First-principles data

Calculations on rhombohedral Cu₂InN [No. 166] with r2SCAN yield a unit cell volume (hexagonal axes, 12 atoms) of 162.0 Å³.

With revPBE, we obtain for ZrNbN2 [P-6m2] a cell volume of 46.30 Å³ and a number of formula units Z of 1.

With PBEsol, we obtain for Au9InSb2 [P-3m1] a unit-cell volume of 223.4 Å³ and a number of atoms in the cell of 12.

Calculations on rhombohedral InAlPAs [No. 160] with PET-MAD-S 1.6+D3(BJ) (machine-learned potential) yield a unit cell volume (hexagonal axes) of 287.2 Å³ and a number of formula units Z of 3.

Calculations on CuIn4AuSn4 [C2] with PBEsol yield a volume of the conventional unit cell (Z = 2) of 471.8 Å³.

Calculations on L11 PtCu with LDA yield a conventional cell volume (hexagonal axes, 6 atoms) of 78.28 Å³.

Calculations on CrB-type strontium monosilicide with PBEsol yield a conventional cell volume of 214.8 Å³ and a number of formula units Z of 4.

With HSE06, we obtain for FeCo2Pt3 [Cm] a volume of the unit cell (12 atoms) of 168.0 Å³.